Computed values

compound; space group; case; expt.; functional; remark; result
AgBi2O4; P4/ncc; at 600 K; -; r2SCAN; -; "lattice thermal conductivity κL in the a direction 1.8 W/(m·K); LTC along the b-axis 1.8 W/(m·K); lattice thermal conductivity along the c axis 2.4 W/(m·K)"
Sc2Hf2Ag; I4/mmm; -; -; r2SCAN; -; "G-modulus 45.4 GPa; Young's modulus E 115 GPa; lateral contraction ratio ν 0.27; mass density 8.43 g cm⁻³; bulk modulus of elasticity 82.5 GPa; AU 0.57"
orthorhombic iron disilicide; -; -3% biaxial strain in the (100) plane; unstrained FeSi2 (β, Cmce): band gap 0.89 eV (direct, optical absorption); PBEsol0; -; calculated band gap 2.34 eV
cubic K12WO6; Im-3m; -; -; r2SCAN; -; "minimum plasma energy over polarizations 1.39 eV; intermediate principal plasma energy normalized to the largest 1; solar-weighted absorptance of a planar surface 70 %; visible light transmittance of a film 10 nm thick 89 %; −ε1/ε2 at 633 nm 0.00; reflectivity at 633 nm 14 %"
tetragonal Rb2PaI2Br4; I4/mmm; -; -; r2SCAN+rVV10; -; "formation energy relative to the convex hull 15 meV/atom; E_coh 3.66 eV per atom; mass density 4.59 g cm⁻³; formation energy with SOC -1.727 eV per atom"
CoRh3S8; R-3m; -; -; r2SCAN+rVV10; -; mean atomic volume 17.5 A^3/atom
hexagonal Sr2IrIn3; P63/mmc; -; -; r2SCAN; -; "closest Ir–In contact distance 2.89 Å; closest Sr–In contact distance 3.37 Å"
cubic RbSrBO3; P213; -; -; r2SCAN+U ΔSCF, scaled to measurement; -; estimated lowest 4f→5d absorption energy of Ce³⁺ 2.89 eV
cubic ScMgZnAl; F-43m; -; -; r2SCAN; -; "bare conduction-electron plasma energy Ep 4.05 eV; lowest-energy plasmon 13.46 eV; solar absorptance αs (opaque) 40 %; daylight transmittance of a 10 nm film 23 %; mean ε2 over 800–2500 nm (interband only, no Drude term) 46"
orthorhombic Fe6NiPd5; Immm; -; -; r2SCAN; -; "free-carrier plasma frequency 6.09 eV; root mean square (RMS) electron velocity on the Fermi surface 5.62 ×10⁵ m/s; bulk resistivity × electron mean free path 9.40 ×10⁻¹⁶ Ω m²; min. plasma freq. 6.04 eV; largest principal plasma frequency 6.19 eV; resistivity–mean free path product along the best axis 8.98 ×10⁻¹⁶ Ω m²"
orthorhombic Li2CdSnS4; Pmn21; -; -; r2SCAN; signs depend on the cell's orientation; "piezoelectric coefficient d15 12.6 pC/N; piezoelectric coefficient d24 10.1 pC/N; piezoelectric coefficient d31 2.3 pC/N; piezoelectric coefficient d32 6.3 pC/N; piezoelectric coefficient d33 -7.8 pC/N"
orthorhombic Ru2Cu2Zn3Cd; Fmmm; +2% biaxial strain in the (001) plane, other dimensions held; -; SevenNet-0 (machine-learned potential); -; lowest zone-center optical phonon frequency (negative if imaginary) 37.99 cm⁻¹
tetragonal BiNiIrO6; P42nm; at 300 K; -; r2SCAN+U; -; "phonon frequency at which cumulative κ_lat reaches 50% of the total 62 cm⁻¹; phonon frequency at which cumulative κ_lat reaches 90% of the total 132 cm⁻¹"
C9H12O3S; P21; -; -; r2SCAN+rVV10; -; C46 -2.8 GPa
rhombohedral CdHgSTe; R3m; -; -; MACE-MPA-0 (machine-learned potential); without LO-TO splitting; maximum zone-center phonon frequency (no LO-TO splitting) 256 cm⁻¹
tetragonal NbRu5Si4; P4/mmm; -; -; optB88-vdW; -; electronic density of states near the Fermi level (within about 0.2 eV) 0.387 states/eV per atom